GaPtLaN (space group P4/nmm) by r²SCAN → E_above_hull 10 meV atom⁻¹, cohesive energy E<sub>c</sub> 5.46 eV per atom, Fermi-level density of states 0.29 per eV per atom, Sommerfeld constant without mass enhancement 2.76 mJ/(mol K²), mass per unit volume 9.82 g/cc, ΔH<sub>f</sub> (incl. SOC) -1.137 eV per atom
Cu<sub>4</sub>Ru<sub>2</sub>La<sub>3</sub> (space group C2/m) by r²SCAN → E_above_hull 72 meV atom⁻¹, cohesive energy E<sub>c</sub> 4.56 eV per atom, Fermi-level density of states 0.56 per eV per atom, Sommerfeld constant without mass enhancement 11.97 mJ/(mol K²), mass per unit volume 7.76 g/cc
Zn<sub>4</sub>P<sub>6</sub>N<sub>12</sub>Se (space group I-43m) by r²SCAN → isochoric molar heat capacity at 50 K 39 J/(mol K), isochoric molar heat capacity at 100 K 124 J/(mol K), isochoric molar heat capacity at 200 K 253 J/(mol K), isochoric molar heat capacity at 298 K 345 J/(mol K), isochoric molar heat capacity at 600 K 483 J/(mol K), isochoric molar heat capacity at 1000 K 536 J/(mol K)
Sr3Pt2In3 (space group C2/m) by r²SCAN → E_above_hull 67 meV atom⁻¹, cohesive energy E<sub>c</sub> 3.73 eV per atom, Fermi-level density of states 0.43 per eV per atom, Sommerfeld constant without mass enhancement 8.00 mJ/(mol K²), mass per unit volume 7.24 g/cc, ΔH<sub>f</sub> (incl. SOC) -0.722 eV per atom
La3Ni8Al (space group R3m) by r²SCAN → E_above_hull 79 meV atom⁻¹, cohesive energy E<sub>c</sub> 4.65 eV per atom, Fermi-level density of states 0.57 per eV per atom, Sommerfeld constant without mass enhancement 16.2 mJ/(mol K²), mass per unit volume 8.27 g/cc
La4PNTe2 (space group P2/m) by r2SCAN+rVV10 → E_above_hull 105 meV atom⁻¹, cohesive energy E<sub>c</sub> 5.51 eV per atom, Fermi-level density of states 0.42 per eV per atom, Sommerfeld constant without mass enhancement 7.92 mJ/(mol K²), mass per unit volume 6.38 g/cc, ΔH<sub>f</sub> (incl. SOC) -1.728 eV per atom
FeB-type TiSi (space group Pnma), +1% biaxial strain in the (001) plane by PBEsol+DMFT → electronic specific-heat coefficient γ 1.274 mJ/(mol K²)
a-Se<sub>57</sub>As<sub>17</sub>Ge<sub>14</sub>Te<sub>12</sub> by r2SCAN+rVV10 (remark: a learned potential made the glass) → vibrational entropy S<sub>vib</sub> at 300 K 5.06 k_B per atom, ZPE 26.1 meV atom⁻¹
GaCd<sub>2</sub>CuSe<sub>4</sub> (space group I-42m) by r2SCAN, harmonic → edge wavenumber ratio ν<sub>high</sub>/ν<sub>low</sub> for the first gap in the r2SCAN lattice vibration spectrum (1 in the absence of a gap) 1.07, zero-point vibrational energy (ZPVE) from the r2SCAN meta-GGA 25.4 meV atom⁻¹, phonon entropy at 298 K calculated with r2SCAN 319.2 J/(mol K)
Y<sub>3</sub>La<sub>7</sub> (space group Immm) by r²SCAN → E_above_hull 57 meV atom⁻¹, cohesive energy E<sub>c</sub> 3.93 eV per atom, Fermi-level density of states 1.43 per eV per atom, Sommerfeld constant without mass enhancement 33.6 mJ/(mol K²), mass per unit volume 5.56 g/cc
Fe<sub>3</sub>Ge (space group Pm-3m) by r²SCAN → vibrational entropy at 50 K 5.6 J/(mol K), vibrational entropy at 100 K 28.8 J/(mol K), vibrational entropy at 200 K 77.2 J/(mol K), vibrational entropy at 298 K 112.4 J/(mol K), vibrational entropy at 600 K 179.2 J/(mol K), vibrational entropy at 1000 K 229.6 J/(mol K)
Ba2TbNbO6 (space group I4/m) by r²SCAN → isochoric molar heat capacity at 50 K 56 J/(mol K), isochoric molar heat capacity at 100 K 116 J/(mol K), isochoric molar heat capacity at 200 K 180 J/(mol K), isochoric molar heat capacity at 298 K 209 J/(mol K), isochoric molar heat capacity at 600 K 237 J/(mol K), isochoric molar heat capacity at 1000 K 245 J/(mol K)